Calculated properties

MoZn2 in Fd-3m, No. 227 (element: Zn) was studied in PBEsol, harmonic, where its one-dimensional root mean square displacement of zinc atoms at 298 K (PBEsol) equals 0.071 angstrom.